First-principles data

Q: What does r2SCAN+U give for orthoferrite SmFeO3 (space group Pnma)?
A: The Cv (T = 50 K) is 15.0 J/(mol K), the Cv (T = 100 K) is 40.5 J/(mol K), the Cv (T = 200 K) is 80.5 J/(mol K), the Cv (T = 298 K) is 100.0 J/(mol K), the Cv (T = 600 K) is 117.5 J/(mol K) and the Cv (T = 1000 K) is 122.0 J/(mol K).

Task: estimate the r2SCAN meta-GGA result for AuSn2 (Au → Ni substitution at 2 of 8 Au sites).
Answer: relative volume change upon formation from the pure elements -0.19 %, enthalpy of formation -0.1628 eV/atom and E_hull (compound itself excluded from the hull) 0.0134 eV/atom

Q: What does r2SCAN meta-GGA give for LaY2Ir9 (space group R-3m)?
A: The energy above the convex hull is 0.0 meV/atom, the cohesion energy is 6.99 eV per atom, the DOS(E_F) is 0.97 per eV per atom, the bare Sommerfeld coefficient is 27.6 mJ/(mol K²), the crystal density is 15.88 g/cm³ and the formation energy with SOC is -0.647 eV per atom.

Task: estimate the r2SCAN meta-GGA result for La2NiN3 (space group Immm, #71).
Answer: energy above the convex hull 23 meV/atom, cohesion energy 5.50 eV per atom, DOS(E_F) 0.23 per eV per atom, bare Sommerfeld coefficient 3.30 mJ/(mol K²) and crystal density 7.12 g/cm³

Q: What does PBEsol+DMFT give for V3SSe5 (space group Cm, #8) (cell parameters taken from Mo3SSe5)?
A: The γ is 40.131 mJ/(mol K²).

Task: estimate the r2SCAN meta-GGA result for NiMn2S4 (space group Fd-3m, #227).
Answer: energy above the convex hull 3 meV/atom, cohesion energy 4.10 eV per atom, DOS(E_F) 0.36 per eV per atom, bare Sommerfeld coefficient 5.88 mJ/(mol K²) and crystal density 4.18 g/cm³

Q: What does r2SCAN, harmonic give for CsVO3 (cesium metavanadate) (space group Pbcm, #57)?
A: The zero-point vibrational energy (ZPVE) from the r2SCAN meta-GGA is 62.9 meV/atom and the r2SCAN vibrational entropy at 298 K is 144.0 J/(mol K).

Task: estimate the r2SCAN meta-GGA result for Ti5Nb5V2 (space group C2/m, #12).
Answer: energy above the convex hull 59 meV/atom, cohesion energy 5.37 eV per atom, DOS(E_F) 1.37 per eV per atom, bare Sommerfeld coefficient 38.9 mJ/(mol K²) and crystal density 6.50 g/cm³

Q: What does r2SCAN, harmonic give for AgCuHgSiS4 (space group Pc)?
A: The ratio of the frequencies just above and just below the lowest phonon gap in r2SCAN (1 for a gapless spectrum) is 1.15, the zero-point vibrational energy (ZPVE) from the r2SCAN meta-GGA is 38.7 meV/atom and the r2SCAN vibrational entropy at 298 K is 273.6 J/(mol K).

Task: estimate the r2SCAN meta-GGA result for Ca2Ir3CuGe4 (space group P-4m2, #115).
Answer: energy above the convex hull 82 meV/atom, cohesion energy 5.07 eV per atom, DOS(E_F) 0.52 per eV per atom, bare Sommerfeld coefficient 12.2 mJ/(mol K²), crystal density 9.35 g/cm³ and formation energy with SOC -0.566 eV per atom

Task: estimate the r2SCAN meta-GGA result for AlCrS3 (space group Pnma, #62).
Answer: Cv (T = 50 K) 15.0 J/(mol K), Cv (T = 100 K) 47.5 J/(mol K), Cv (T = 200 K) 89.5 J/(mol K), Cv (T = 298 K) 106.0 J/(mol K), Cv (T = 600 K) 119.5 J/(mol K) and Cv (T = 1000 K) 123.0 J/(mol K)

Q: What does r2SCAN+rVV10, harmonic give for TlPd2Se3 (space group P-3m1, #164) (element: Tl)?
A: The ratio of the frequencies just above and just below the lowest phonon gap in r2SCAN (1 for a gapless spectrum) is 1.14, the zero-point vibrational energy (ZPVE) from the r2SCAN meta-GGA is 25.8 meV/atom, the r2SCAN vibrational entropy at 298 K is 239.4 J/(mol K), the average vibrational frequency of Tl (r2SCAN) is 54 cm⁻¹, the r²SCAN average force constant of thallium is 41 N/m and the 1D u_rms(Tl) at 0 K (r2SCAN) is 0.0415 Å.

Task: estimate the r2SCAN meta-GGA result for SrNiPdSb2 (space group P4/nmm).
Answer: energy above the convex hull 31 meV/atom, cohesion energy 3.81 eV per atom, DOS(E_F) 0.52 per eV per atom, bare Sommerfeld coefficient 6.10 mJ/(mol K²), crystal density 7.41 g/cm³ and formation energy with SOC -0.674 eV per atom

Q: What does r2SCAN meta-GGA give for Y(CO3)2 (space group I-42d, #122)?
A: The energy above the convex hull is 128 meV/atom, the cohesion energy is 6.04 eV per atom, the DOS(E_F) is 0.67 per eV per atom, the bare Sommerfeld coefficient is 14.31 mJ/(mol K²) and the crystal density is 3.34 g/cm³.

Q: What does r2SCAN meta-GGA give for Sc2Se3 (scandium(III) selenide) (space group Immm, #71)?
A: The Cv (T = 50 K) is 37.0 J/(mol K), the Cv (T = 100 K) is 81.0 J/(mol K), the Cv (T = 200 K) is 110.0 J/(mol K), the Cv (T = 298 K) is 118.0 J/(mol K), the Cv (T = 600 K) is 123.0 J/(mol K) and the Cv (T = 1000 K) is 124.0 J/(mol K).

Task: estimate the r2SCAN, harmonic, at constant volume result for BaSn3 (space group P63/mmc, #194).
Answer: r²SCAN-calculated harmonic lattice heat capacity C_v at 298 K 98.4 J/(mol K)